LDA predicts that Re₃S₅Se (space group P3m1) (remark: doubtful: it relaxed to a cell whose proportions differ from the given one's by over 8%) has a cell volume (9 atoms) of 150.7 Å³. PBEsol predicts that PtHfSiP (space group P4/nmm) has a cell volume (8 atoms) of 125.2 Å³ and a volume per atom of 15.65 Å³. r²SCAN predicts that SrPtAl3 (space group I4mm) has a cell volume of 207.7 Å³ and a number of formula units Z of 2. r2SCAN+U predicts that Mo13O33 (space group P1) has a cell volume of 1236 Å³ and a number of atoms in the cell of 92. SCAN+rVV10 predicts that NiS (space group Fm3̄m) has a cell volume of 103.0 Å³ and a number of formula units Z of 4. HSE06+D3(BJ) predicts that Mo₃WS₇Se (space group P3m1) has a cell volume (12 atoms) of 203.0 Å³. PBEsol gives MoSi2-type AlAu₂ a cell volume (6 atoms) of 96.85 Å³. r2SCAN+U gives Li₂MnC₂O₈ (space group P1̄) a cell volume of 130.1 Å³, a number of atoms in the cell of 13 and a volume per atom of 10.01 Å³. PBEsol predicts that NbScO₄ (space group C2/c) has a cell volume of 259.8 Å³ and a number of atoms in the cell of 24. r²SCAN gives In₂ZnS₂Te₂ (space group P1) a cell volume of 204.4 Å³, a number of formula units Z of 1 and a volume per atom of 29.20 Å³. SevenNet-0 (machine-learned potential) predicts that BiAsOS2 (space group Ima2) has a cell volume (20 atoms) of 396.6 Å³. EAM (force field) gives face-centered cubic Pd a cell volume of 58.88 Å³ and a number of atoms in the cell of 4. LDA gives wurtzite InN (space group P63mc) a cell volume of 60.40 Å³, a number of atoms in the cell of 4 and a volume per atom of 15.10 Å³. BLYP predicts that tetragonal Nb₅Ge₃ has a cell volume of 562.9 Å³, a number of formula units Z of 4 and a volume per atom of 17.59 Å³. HSE06 predicts that ScY₂N₃ (space group Immm) has a cell volume of 161.9 Å³ and a number of formula units Z of 2. r²SCAN predicts that RuCoNiAl6 (space group P3m1) has a cell volume of 138.6 Å³ and a number of formula units Z of 1. PBE gives MgSnAs2 (space group Ima2) a cell volume of 554.5 Å³ and a number of formula units Z of 4. r2SCAN+rVV10 predicts that CdI2-type SnSe₂ has a cell volume of 78.99 Å³ and a number of atoms in the cell of 3. revPBE predicts that HfAl₂BaO₆ (space group P4/mmm) has a cell volume of 109.7 Å³, a number of formula units Z of 1 and a volume per atom of 10.97 Å³. PET-OMAD-S (machine-learned potential) gives SnO₂ (space group C222₁) a cell volume (Z = 8) of 534.3 Å³. r²SCAN gives NbZr₅ (space group C2/m) a cell volume (Z = 2) of 266.9 Å³ and a volume per atom of 22.24 Å³. r2SCAN+rVV10 gives Sc₅BiTe₄ (space group Immm) a cell volume of 509.4 Å³, a number of formula units Z of 2 and a volume per atom of 25.47 Å³. vdW-DF-cx predicts that SnGeTi₄O₁₂ (space group C2) has a cell volume (36 atoms) of 578.3 Å³ and a volume per atom of 16.06 Å³. PET-MAD-S 1.6 (machine-learned potential) gives Mg₂SiGeO₆ (space group Cm) a cell volume of 192.1 Å³ and a number of formula units Z of 2. r²SCAN predicts that CuLaY (space group Cmcm) has a cell volume (Z = 4) of 333.8 Å³. PBE+D3 predicts that GaAl3N4 (space group Cm) has a cell volume (16 atoms) of 172.4 Å³ and a volume per atom of 10.77 Å³. PET-OMAD-S (machine-learned potential) gives Zn₅Au₂Y (space group Immm) a cell volume (16 atoms) of 275.5 Å³ and a volume per atom of 17.22 Å³. LAK predicts that BaHSI (space group P6₃mc) has a cell volume (8 atoms) of 277.3 Å³. PBE predicts that alpha-Sn has a cell volume of 292.2 Å³ and a number of atoms in the cell of 8. r²SCAN gives SnCdK₂ (space group Cmcm) a cell volume of 606.4 Å³ and a number of atoms in the cell of 16. MACE-MPA-0 (machine-learned potential) predicts that In₅FeYb (space group P4/mmm) (remark: not the ground state) has a cell volume of 162.9 Å³ and a number of formula units Z of 1. r²SCAN predicts that Ti13Pb3 (space group Pmm2) has a cell volume of 295.7 Å³ and a number of atoms in the cell of 16.